DFT results

chalcopyrite AlLiTe2
functional: Boltzmann equation in r2SCAN
ratio of coherence conductivity κ_c to total lattice thermal conductivity κ_L at 300 K (BTE with the r2SCAN functional): 1.31 %
ratio of maximum to minimum directional lattice thermal conductivity at 300 K from the Boltzmann transport equation with the r2SCAN functional: 1.34
minimum over directions of the r2SCAN lattice thermal conductivity (LTC) at 300 K: 6.41 W m⁻¹ K⁻¹
r2SCAN Boltzmann-equation mean phonon linewidth relative to frequency at 300 K: 1.13 %
mean κ_lat at T = 300 K obtained by solving the phonon Boltzmann equation with r2SCAN force constants: 7.14 W m⁻¹ K⁻¹